Computed values

r2SCAN+U run on MnSnO5P (space group P-1, triclinic) finished: EFG Vzz (Mn) = 2.65 ×10²¹ V/m², η of the EFG at Mn = 0.90, unsigned quadrupole coupling constant (QCC) of Mn = 21.1 MHz, highest zero-field quadrupole resonance frequency of the Mn nuclei = 5.67 MHz, EFG Vzz (Sn) = -18.5 ×10²¹ V/m², η of the EFG at Sn = 0.70